* SbAlB2P4 [Pm]: GGA-PBEsol volume of the conventional unit cell 130.5 Å³, number of atoms in the cell 8
* Ca3InP3 [Pnma]: r²SCAN cell volume 675.6 Å³, number of formula units Z 4, volume per atom 24.13 Å³
* LaYAl2O6 [I-42m]: CHGNet 0.3.0 (machine-learned potential) cell volume V (20 atoms) 215.4 Å³
* Ca4Ti3O10 [Pbca]: r²SCAN volume of the conventional unit cell (68 atoms) 794.2 Å³
* TaMo2S6 [Cm]: r²SCAN unit-cell volume (18 atoms) 346.0 Å³
* Na3LiI4 [P-43m]: PW91 unit cell volume 340.0 Å³, number of formula units Z 1, volume per atom 42.50 Å³
* BaSeCl [C2/m]: HSE06 conventional cell volume (12 atoms) 379.2 Å³
* Ni2ZnC [Fm-3m]: revPBE cell volume 167.0 Å³, number of formula units Z 4
* InGeSiP [R3m]: r²SCAN+rVV10 cell volume V (hexagonal axes) 277.8 Å³, number of atoms in the cell 12
* Ba2Co2O5 [C2/c]: r²SCAN+U volume of the unit cell (Z = 4) 583.6 Å³
* CdZn2HgTe4 [I-4]: GGA-PBEsol conventional cell volume 495.3 Å³, number of atoms in the cell 16
* SnSi3S8 [Pmmm]: MACE-MPA-0 (machine-learned potential) conventional cell volume 239.7 Å³, number of formula units Z 1, volume per atom 19.97 Å³